First-principles data

r2SCAN with spin–orbit coupling predicts that MgVBO4 (Cmcm) has a local orbital moment on V with [0.02 1 0] as the spin quantisation axis of -0.036 μ_B and a μ$_{orb}$ of V (spins ∥ c) of -0.028 μ_B.
r2SCAN with spin–orbit coupling gives Ni$_2$MnGe (P4/mmm) an orbital contribution to the Ni magnetic moment with spins oriented along the a axis of 0.027 μ_B and a μ$_{orb}$ of Ni (spins ∥ c) of 0.037 μ_B.
r2SCAN with spin–orbit coupling gives MnCoPdGa (F-43m) an orbital contribution to the Mn magnetic moment with spins oriented along the a axis of 0.010 μ_B, an orbital contribution to the Co magnetic moment with spins oriented along the a axis of 0.042 μ_B and an orbital contribution to the Pd magnetic moment with spins oriented along the a axis of 0.012 μ_B.
r2SCAN with spin–orbit coupling gives V4CrFe (P4/mmm) a μ$_{orb}$ of Cr (spins ∥ c) of -0.006 μ_B and an orbital contribution to the Cr magnetic moment with spins oriented along the a axis of -0.008 μ_B.
r2SCAN with spin–orbit coupling gives LaCo2Al3 (Cmcm) an orbital contribution to the Co magnetic moment with spins oriented along the a axis of 0.064 μ_B and a m$_{orb}$(Co) for M ∥ b of 0.067 μ_B.
r2SCAN with spin–orbit coupling predicts that Sr$_2$TiPd$_4$Sb$_3$ (P-4m2) has a μ$_{orb}$ of Ti (spins ∥ c) of -0.015 μ_B and an orbital contribution to the Ti magnetic moment with spins oriented along the a axis of -0.018 μ_B.
r2SCAN with spin–orbit coupling gives NbFe$_5$ (F-43m) an orbital contribution to the Nb magnetic moment with spins oriented along the a axis of -0.019 μ_B.
r2SCAN with spin–orbit coupling predicts that Fr$_2$KMnF$_6$ (I4/mmm) has a μ$_{orb}$ of Mn (spins ∥ c) of -0.028 μ_B and an orbital contribution to the Mn magnetic moment with spins oriented along the a axis of -0.005 μ_B.
r2SCAN with spin–orbit coupling gives Mg$_4$VPt$_5$ (P4/mmm) a m$_{orb}$(V) for M ∥ b of 0.052 μ_B.
r2SCAN with spin–orbit coupling predicts that FrVCl$_3$ (P6$_3$/mmc) has a μ$_{orb}$ of V (spins ∥ c) of -0.024 μ_B and an orbital contribution to the V magnetic moment with spins oriented along the a axis of -0.021 μ_B.
r2SCAN with spin–orbit coupling gives CsNa$_2$MnO$_4$ (I-42m) a μ$_{orb}$ of Mn (spins ∥ c) of -0.022 μ_B.
r2SCAN with spin–orbit coupling gives Ti$_2$FeAu (P4/mmm) a μ$_{orb}$ of Ti (spins ∥ c) of -0.001 μ_B and an orbital contribution to the Ti magnetic moment with spins oriented along the a axis of -0.008 μ_B.
r2SCAN with spin–orbit coupling predicts that SrCoCuGe$_2$ (I-4m2) has a Co orbital magnetic moment (spin quantization axis along [1 −1 0]) of 0.089 μ_B.
r2SCAN with spin–orbit coupling predicts that Y$_3$MgCo$_2$ (P4/mmm) has a μ$_{orb}$ of Co (spins ∥ c) of 0.053 μ_B and an orbital contribution to the Co magnetic moment with spins oriented along the a axis of 0.055 μ_B.
r2SCAN with spin–orbit coupling gives MgCo$_2$Ge (Fm-3m) an orbital contribution to the Co magnetic moment with spins oriented along the a axis of 0.042 μ_B.
r2SCAN with spin–orbit coupling gives NaBiVCl$_6$ (P-31c) a μ$_{orb}$ of V (spins ∥ c) of -0.035 μ_B and a V orbital magnetic moment (spin quantization axis along [1 −1 0]) of -0.034 μ_B.
r2SCAN with spin–orbit coupling predicts that Ni$_2$RhCu (I4/mmm) has a μ$_{orb}$ of Ni (spins ∥ c) of 0.050 μ_B, an orbital contribution to the Ni magnetic moment with spins oriented along the a axis of 0.047 μ_B and an orbital contribution to the Cu magnetic moment with spins oriented along the a axis of 0.003 μ_B.
r2SCAN with spin–orbit coupling gives HfCoCuAl (F-43m) a Co orbital magnetic moment (spin quantization axis along [1 −1 1]) of 0.061 μ_B, a Cu orbital magnetic moment (spin quantization axis along [1 −1 1]) of 0.003 μ_B, a Co orbital magnetic moment (spin quantization axis along [110]) of 0.069 μ_B and a Cu orbital magnetic moment (spin quantization axis along [110]) of 0.002 μ_B.
r2SCAN with spin–orbit coupling gives ScV$_2$Ni$_9$ (P4/mmm) a μ$_{orb}$ of V (spins ∥ c) of -0.010 μ_B and an orbital contribution to the V magnetic moment with spins oriented along the a axis of -0.007 μ_B.
r2SCAN with spin–orbit coupling gives BaCrOsO6 (P312) a μ$_{orb}$ of Cr (spins ∥ c) of -0.106 μ_B, a μ$_{orb}$ of Os (spins ∥ c) of -0.090 μ_B, a Cr orbital magnetic moment (spin quantization axis along [1 −1 0]) of -0.049 μ_B and an Os orbital magnetic moment (spin quantization axis along [1 −1 0]) of -0.132 μ_B.
r2SCAN with spin–orbit coupling predicts that V$_6$MnIn (Pm-3) has an orbital contribution to the V magnetic moment with spins oriented along the a axis of -0.008 μ_B.
r2SCAN with spin–orbit coupling gives KCaMnCl6 (C2/c) a local orbital moment on Mn with [1 0 −0.39] as the spin quantisation axis of -0.010 μ_B.
r2SCAN with spin–orbit coupling predicts that NbFe$_3$ (Fm-3m) has an orbital contribution to the Nb magnetic moment with spins oriented along the a axis of -0.013 μ_B.
r2SCAN with spin–orbit coupling predicts that CoPdCu (P4/nmm) has a μ$_{orb}$ of Co (spins ∥ c) of 0.078 μ_B, a μ$_{orb}$ of Pd (spins ∥ c) of 0.017 μ_B, an orbital contribution to the Co magnetic moment with spins oriented along the a axis of 0.069 μ_B and an orbital contribution to the Pd magnetic moment with spins oriented along the a axis of 0.017 μ_B.
r2SCAN with spin–orbit coupling predicts that Ti$_2$Mn$_3$Ru (P6$_3$/mmc) has an orbital contribution to the Ti magnetic moment with spins oriented along the a axis of -0.006 μ_B and a μ$_{orb}$ of Ti (spins ∥ c) of -0.006 μ_B.
r2SCAN with spin–orbit coupling gives La2MgCo2 (Immm) a μ$_{orb}$ of Co (spins ∥ c) of 0.067 μ_B.
r2SCAN with spin–orbit coupling gives TiFeCoNi (Pmmm) an orbital contribution to the Fe magnetic moment with spins oriented along the a axis of 0.048 μ_B, an orbital contribution to the Co magnetic moment with spins oriented along the a axis of 0.045 μ_B, an orbital contribution to the Ni magnetic moment with spins oriented along the a axis of 0.004 μ_B and a m$_{orb}$(Ti) for M ∥ b of -0.005 μ_B.
r2SCAN with spin–orbit coupling gives Mn$_2$NiPt$_8$ (C2/m) a local orbital moment on Mn with [0.17 0 1] as the spin quantisation axis of 0.030 μ_B, a local orbital moment on Ni with [0.17 0 1] as the spin quantisation axis of 0.020 μ_B, a m$_{orb}$(Mn) for M ∥ b of 0.033 μ_B and a m$_{orb}$(Ni) for M ∥ b of 0.029 μ_B.
r2SCAN with spin–orbit coupling gives RbK2PtO4 (I-4m2) an orbital contribution to the O magnetic moment with spins oriented along the a axis of 0.002 μ_B.
r2SCAN with spin–orbit coupling predicts that Ti4VCo3 (Pmmm) has an orbital contribution to the V magnetic moment with spins oriented along the a axis of -0.018 μ_B and a m$_{orb}$(V) for M ∥ b of -0.017 μ_B.
r2SCAN with spin–orbit coupling predicts that NbV2Se6 (C2/m) has a m$_{orb}$(Nb) for M ∥ b of -0.005 μ_B and a m$_{orb}$(V) for M ∥ b of -0.022 μ_B.
r2SCAN with spin–orbit coupling gives Co$_2$RhIrSe$_8$ (P2/m) a m$_{orb}$(Co) for M ∥ b of 0.080 μ_B.